First-principles data

When V<sub>6</sub>GaIr in No. 200 is calculated with MACE-MPA-0 (machine-learned potential), the unit cell volume is 108.6 Å³ and the number of formula units Z is 1.